Simulation summary

compound	space group	case	method	longest center-to-vertex distance in the Ge coordination polyhedron [angstrom]	out-of-plane strain ε⊥ for the (010) orientation [%]
Ge3Si3N8	C2	-1.2% biaxial strain in the (010) plane	GGA-PBE	1.874	1.276